{"formula": "Cr3Pt5", "sg": "P4/mmm", "xc": "r²SCAN+rVV10", "volume of the unit cell (8 atoms) [Å³]": 116.9}
{"formula": "Al35MoN36", "sg": "P3m1", "xc": "HSEsol", "unit cell volume (Z = 1) [Å³]": 743.0, "volume per atom [Å³]": 10.32}
{"formula": "Rb2CaZn2Se4", "sg": "C2/m", "xc": "DFT-LDA", "unit cell volume [Å³]": 470.1, "number of formula units Z": 2}
{"formula": "HfV3O8", "sg": "Pm", "xc": "GGA-PBEsol", "unit cell volume [Å³]": 196.5, "number of atoms in the cell": 12}
{"formula": "K2PdSb2", "sg": "Cmcm", "xc": "r2SCAN meta-GGA", "cell volume [Å³]": 661.0, "number of formula units Z": 4}
{"formula": "D019 YAl3", "sg": "P6_3/mmc", "xc": "GGA-PBEsol", "unit-cell volume (8 atoms) [Å³]": 153.5, "volume per atom [Å³]": 19.19}
{"formula": "PtMn2", "sg": "Immm", "xc": "GGA-PBE", "remark": "not the ground state", "conventional cell volume (6 atoms) [Å³]": 89.30}
{"formula": "ordered LaSb0.75As0.25", "sg": "Cmmm", "xc": "r²SCAN+rVV10", "unit cell volume (16 atoms) [Å³]": 535.5}
{"formula": "HgInS2", "sg": "P63/mmc", "xc": "GGA-PBEsol", "unit cell volume (8 atoms) [Å³]": 168.3, "volume per atom [Å³]": 21.04}
{"formula": "K4AgCl5", "sg": "R-3m", "xc": "SevenNet-l3i5 (machine-learned potential)", "unit-cell volume (hexagonal axes) [Å³]": 895.9, "number of atoms in the cell": 30}
{"formula": "CdO", "sg": "Fm-3m", "xc": "PBE+D3", "volume of the unit cell (Z = 4) [Å³]": 108.1}
{"formula": "MgLaNiSi2", "sg": "I-4m2", "xc": "r2SCAN meta-GGA", "conventional cell volume [Å³]": 184.0, "number of atoms in the cell": 10, "volume per atom [Å³]": 18.40}
{"formula": "Ca2AuAs2", "sg": "C2/m", "xc": "r2SCAN meta-GGA", "unit cell volume (Z = 4) [Å³]": 473.2}
{"formula": "VMoAs22Te12Se24", "sg": "P1", "xc": "r²SCAN+rVV10", "unit-cell volume (60 atoms) [Å³]": 1552, "volume per atom [Å³]": 25.86}
{"formula": "ScPdCoIn", "sg": "F-43m", "xc": "DFT-LDA", "remark": "doubtful", "unit cell volume (Z = 4) [Å³]": 244.8, "volume per atom [Å³]": 15.30}
{"formula": "Ge2Si3", "sg": "C2/c", "xc": "HSE06 hybrid DFT", "conventional cell volume [Å³]": 421.0, "number of formula units Z": 4}